r²SCAN run on Li2BaSbH (Cmcm, no. 63) finished: unit cell volume = 432.6 Å³, number of atoms in the cell = 20, volume per atom = 21.63 Å³
PBEsol run on MgHgBeS3 (Imm2, no. 44) finished: cell volume V = 242.9 Å³, number of atoms in the cell = 12, volume per atom = 20.25 Å³
GFN1-xTB (tight binding) run on Ni4Si3Ge (Pm, no. 6) (remark: doubtful: it relaxed to a cell whose proportions differ from the given one's by over 8%) finished: unit cell volume (8 atoms) = 110.5 Å³
r²SCAN run on TbPd5Ge (P4/mmm, no. 123) finished: volume of the conventional unit cell = 117.4 Å³, number of formula units Z = 1, volume per atom = 16.77 Å³